First-principles data

r²SCAN+rVV10 run on Ag2MgTe2 (silver magnesium telluride) [P-3m1, #164] finished: cell volume V (5 atoms) = 124.1 Å³
PET-OMAD-S (machine-learned potential) run on Al2BP3 [C222, #21] finished: unit cell volume (Z = 4) = 411.9 Å³
MS1 run on BaCa2O3 (barium calcium oxide) [Immm, #71] finished: unit cell volume = 208.0 Å³, number of atoms in the cell = 12
DFT-PBEsol run on YNiSiN [P4/nmm, #129] finished: cell volume V = 106.4 Å³, number of formula units Z = 2
r²SCAN+rVV10 run on LiAcBi intermetallic [P-6m2, #187] finished: cell volume = 89.01 Å³, number of atoms in the cell = 3
PET-OMAD-S (machine-learned potential) run on nickel monosulfide [P42/mmc, #131] finished: conventional cell volume (4 atoms) = 60.45 Å³
DFT-PBE run on magnesium metastannate [I4/mcm, #140] finished: unit cell volume = 244.3 Å³, number of formula units Z = 4
PET-OMAD-S (machine-learned potential) run on ordered Pb2SnSe2.5Te0.5 [P3m1, #156] finished: unit cell volume (12 atoms) = 342.3 Å³
r²SCAN+U+rVV10 run on tantalum(V) oxide [I41/amd, #141] finished: conventional cell volume (Z = 4) = 384.4 Å³
MACE-MPA-0 (machine-learned potential) run on AgAuSn6Bi2 intermetallic [C2, #5] finished: cell volume (20 atoms) = 549.5 Å³
vdW-DF2 run on Sr2ScBiO6 (strontium scandium bismuth oxide) [P4/mmm, #123] finished: cell volume V = 156.9 Å³, number of atoms in the cell = 10, volume per atom = 15.69 Å³
GFN1-xTB (tight binding) run on NbMoS4 (niobium molybdenum sulfide) [P-6m2, #187] (remark: doubtful: it relaxed to a cell whose proportions differ from the given one's by over 8%) finished: unit cell volume = 102.2 Å³, number of formula units Z = 1